With r2SCAN, we obtain for Sc2Mg2Cu2AgZn (space group P-4m2) a Sc 3d electron count per atom (filled states) of 2.2, a barycentre of the filled part of the Sc 3d band referenced to the Fermi energy of -1.63 eV, a Cu 3d electron count per atom (filled states) of 9.8, a barycentre of the filled part of the Cu 3d band referenced to the Fermi energy of -3.05 eV, an Ag 4d electron count per atom (filled states) of 9.8 and a barycentre of the filled part of the Ag 4d band referenced to the Fermi energy of -5.52 eV.
With r2SCAN, we obtain for hexagonal Y4SnN3 (space group P6_3/mmc) a N 2p electron count per atom (filled states) of 4.1 and a barycentre of the filled part of the N 2p band referenced to the Fermi energy of -3.61 eV.
With r²SCAN+rVV10, we obtain for Al7Te10 (space group R32) an Al 3p electron count per atom (filled states) of 1.8, a Te 5s electron count per atom (filled states) of 1.7, an occupied Te 5s band center relative to the valence band maximum of -11.04 eV, a Te 5p electron count per atom (filled states) of 4.4 and an occupied Te 5p band center relative to the valence band maximum of -2.59 eV.
Calculations on monoclinic Ca3Cu2Ag4 (space group C2/m) with r2SCAN yield a Cu 3d electron count per atom (filled states) of 9.9, a barycentre of the filled part of the Cu 3d band referenced to the Fermi energy of -2.65 eV, an Ag 4d electron count per atom (filled states) of 9.9 and a barycentre of the filled part of the Ag 4d band referenced to the Fermi energy of -5.11 eV.
Calculations on tetragonal Pt9In2Al (space group P4/mmm) with r2SCAN yield a Pt 5d electron count per atom (filled states) of 9.0, a barycentre of the filled part of the Pt 5d band referenced to the Fermi energy of -3.28 eV, an In 5s electron count per atom (filled states) of 1.2, a barycentre of the filled part of the In 5s band referenced to the Fermi energy of -6.30 eV, an In 5p electron count per atom (filled states) of 2.1 and a barycentre of the filled part of the In 5p band referenced to the Fermi energy of -4.73 eV.
Calculations on orthorhombic NaCu2SnF8 (space group Cmmm) with r²SCAN+U yield a F 2p electron count per atom (filled states) of 5.7 and a barycentre of the filled part of the F 2p band referenced to the Fermi energy of -5.92 eV.
With r2SCAN, we obtain for orthorhombic YbRuB4 (space group Pbam) a B 2p electron count per atom (filled states) of 2.4 and a barycentre of the filled part of the B 2p band referenced to the Fermi energy of -4.58 eV.
With r2SCAN, we obtain for tetragonal CeMnSi (space group P4/nmm) a Si 3p electron count per atom (filled states) of 3.2 and a barycentre of the filled part of the Si 3p band referenced to the Fermi energy of -2.60 eV.
With r2SCAN, we obtain for orthorhombic Mn2Pt3Cu3 (space group Pmmm) a Mn 3d electron count per atom (filled states) of 5.5, a barycentre of the filled part of the Mn 3d band referenced to the Fermi energy of -3.11 eV, a Pt 5d electron count per atom (filled states) of 9.2, a barycentre of the filled part of the Pt 5d band referenced to the Fermi energy of -3.51 eV, a Cu 3d electron count per atom (filled states) of 9.7 and a barycentre of the filled part of the Cu 3d band referenced to the Fermi energy of -2.83 eV.
Calculations on trigonal Cs2SnF6 (space group P-3m1) with r2SCAN yield a Cs 5p electron count per atom (filled states) of 5.9, an occupied Cs 5p band center relative to the valence band maximum of -3.76 eV, a Sn 5s electron count per atom (filled states) of 0.5, an occupied Sn 5s band center relative to the valence band maximum of -4.79 eV, a Sn 5p electron count per atom (filled states) of 0.7 and an occupied Sn 5p band center relative to the valence band maximum of -2.41 eV.
With r2SCAN, we obtain for hexagonal Sc3Mg2Pt3 (space group P6_3/mcm) a Sc 3d electron count per atom (filled states) of 1.8, a barycentre of the filled part of the Sc 3d band referenced to the Fermi energy of -2.38 eV, a Pt 5d electron count per atom (filled states) of 9.2 and a barycentre of the filled part of the Pt 5d band referenced to the Fermi energy of -3.69 eV.
Calculations on triclinic MgAg7Zn4 (space group P-1) with r2SCAN yield an Ag 4d electron count per atom (filled states) of 9.9, a barycentre of the filled part of the Ag 4d band referenced to the Fermi energy of -5.24 eV, a Zn 3d electron count per atom (filled states) of 10 and a barycentre of the filled part of the Zn 3d band referenced to the Fermi energy of -7.72 eV.
Calculations on trigonal MnTiTeO6 (space group P-31c) with r²SCAN+U yield a Mn 3d electron count per atom (filled states) of 5.1, an occupied Mn 3d band center relative to the valence band maximum of -1.91 eV, a Ti 3d electron count per atom (filled states) of 1.9, an occupied Ti 3d band center relative to the valence band maximum of -3.84 eV, a Te 5s electron count per atom (filled states) of 0.7 and an occupied Te 5s band center relative to the valence band maximum of -9.95 eV.
With r2SCAN, we obtain for rhombohedral BaCa2MgIn4 (space group R-3m) a Ba 5p electron count per atom (filled states) of 6.0, a barycentre of the filled part of the Ba 5p band referenced to the Fermi energy of -14.22 eV, an In 5s electron count per atom (filled states) of 1.5, a barycentre of the filled part of the In 5s band referenced to the Fermi energy of -5.33 eV, an In 5p electron count per atom (filled states) of 2.7 and a barycentre of the filled part of the In 5p band referenced to the Fermi energy of -1.86 eV.
Calculations on Cu3Ag (space group C2/m) with r2SCAN yield a Cu 3d electron count per atom (filled states) of 9.8, a barycentre of the filled part of the Cu 3d band referenced to the Fermi energy of -2.79 eV, an Ag 4d electron count per atom (filled states) of 9.8 and a barycentre of the filled part of the Ag 4d band referenced to the Fermi energy of -5.34 eV.
Calculations on tetragonal BaPtAs (space group I4_1md) with r²SCAN+rVV10 yield an As 4p electron count per atom (filled states) of 4.1 and a barycentre of the filled part of the As 4p band referenced to the Fermi energy of -2.94 eV.